Within MACE-MPA-0 (machine-learned potential), Au4Ag2Cd3 (C2/m, #12) (under biaxial strain of -2.4% in the (010) plane, other dimensions fixed) is found to have an E(ε) − E(0) of 15.46 meV atom⁻¹ and an average of the two in-plane principal stresses (tension taken as positive) of -5.754 GPa.

Ta2Ni2Zn3 (C2/m, #12) was studied in vdW-DF3-opt2, where its average DOS within approximately ±0.2 eV of the Fermi level equals 0.590 states/eV per atom.

Within r2SCAN+rVV10, the In(101)–HfO2(001) (baddeleyite type) interface (remark: this method failed a lab check: a work of adhesion's change between two substrates) is found to have a work of separation W_sep of 0.67 J m-2, a work of adhesion (limited to the metal's work of cohesion) of 0.67 J m-2 and a Young–Dupré contact angle of 72 °.

Within r2SCAN meta-GGA, MgZnHfO4 (Cm) (remark: doubtful: two programs disagree under PBEsol) is found to have a 193 nm refractive index of 2.466.

Within r2SCAN+rVV10, CsHf16Si16Sb9Te7 (Cm, #8) is found to have an atomic volume of 23.6 Å3/atom.

Sc4BiSb2Te (P2/m, #10) was studied in r2SCAN+rVV10 (remark: metallic, and in good metals electrons carry most of the heat), where its bulk/shear modulus ratio equals 1.66, its longitudinal sound velocity v_L equals 4.53 km s⁻¹, its sound velocity v_T (shear mode) equals 2.62 km s⁻¹, its average elastic wave velocity v_m equals 2.91 km s⁻¹, its Debye temperature equals 294 K and its minimal lattice thermal conductivity (k_min) equals 0.63 W m⁻¹ K⁻¹.

Within r2SCAN+rVV10, RbYGeSe3 (P21/m, #11) is found to have an average Rb Bader charge of 0.81 e, an average Y Bader charge of 1.95 e, an average Ge Bader charge of 0.57 e and an average Se Bader charge of -1.11 e.

The (100) surface plane of ordered Ba0.25Sr0.75TiO3 (I4mm, #107) (outermost layer BaSr3O4, subsurface Ti4O8, from the bulk band edges) was studied in HSE06 hybrid DFT, where its VBM depth below vacuum equals 4.20 eV.

W2Cu (P-3m1, #164) was studied in r2SCAN meta-GGA, where its average DOS within approximately ±0.2 eV of the Fermi level equals 0.648 states/eV per atom, its mean Fermi velocity ⟨v_F⟩ equals 4.355 10⁵ m/s, its ħω_p (directional average) equals 5.361 eV, its Drude ħω_p (ab-plane component) equals 4.850 eV, its free-carrier plasma energy in the c direction equals 6.260 eV and its ρ_0λ averaged over transport directions equals 9.670 10⁻¹⁶ Ω m².

The (100) surface plane of ordered Hg0.2Zn0.8Te (I-4m2, #119) (6.5 Å thick) was studied in HSE06 hybrid DFT, where its surface electron affinity χ equals 3.43 eV.

Within r2SCAN+SOC, electron carriers in SrTiTeO6 (P312, #149) is found to have an absolute Seebeck coefficient S(T = 600 K) at doping level N = 1e+18 cm⁻³ of -609 uV/K, an absolute Seebeck coefficient S(T = 600 K) at doping level N = 1e+19 cm⁻³ of -412 uV/K, an absolute Seebeck coefficient S(T = 600 K) at doping level N = 1e+20 cm⁻³ of -223 uV/K and an absolute Seebeck coefficient S(T = 600 K) at doping level N = 1e+21 cm⁻³ of -73 uV/K.

Ca2WO5 (C2, #5) (300 K) was studied in r2SCAN meta-GGA, where its upper cut-off frequency enclosing 50% of the integrated spectral thermal conductivity κ(ω) equals 54 cm^-1 and its upper cut-off frequency enclosing 90% of the integrated spectral thermal conductivity κ(ω) equals 234 cm^-1.

Within r2SCAN with HSE06 band edges, an O interstitial (O_i) in Ba2ZnO3 (C2/c, #15) (remark: further charges may be stable) is found to have a ZPL energy for hole capture by the -2 charge state of 2.21 eV.

The (100) surface plane of HfCoSi3 (Cmmm, #65) (5.7 Å thick) was studied in r2SCAN+rVV10, where its average DOS within approximately ±0.2 eV of the Fermi level equals 0.629 states/eV per atom.

Within r2SCAN meta-GGA, Ti8CrGa2 (Immm, #71) (remark: metallic, and in good metals electrons carry most of the heat) is found to have a bulk/shear modulus ratio of 1.80, a longitudinal sound velocity v_L of 5.87 km s⁻¹, a sound velocity v_T (shear mode) of 3.31 km s⁻¹, an average elastic wave velocity v_m of 3.69 km s⁻¹, a Debye temperature of 432 K and a minimal lattice thermal conductivity (k_min) of 1.1 W m⁻¹ K⁻¹.

amorphous Hf75Sr19Al6 oxynitride with 28% N was studied in r2SCAN+rVV10 (remark: a learned potential made the glass), where its harmonic phonon specific heat at 100 K equals 0.126 J g⁻¹ K⁻¹, its harmonic phonon specific heat at 150 K equals 0.181 J g⁻¹ K⁻¹, its harmonic phonon specific heat at 200 K equals 0.223 J g⁻¹ K⁻¹, its harmonic phonon specific heat at 250 K equals 0.255 J g⁻¹ K⁻¹, its harmonic phonon specific heat at 300 K equals 0.279 J g⁻¹ K⁻¹ and its harmonic phonon specific heat at 400 K equals 0.309 J g⁻¹ K⁻¹.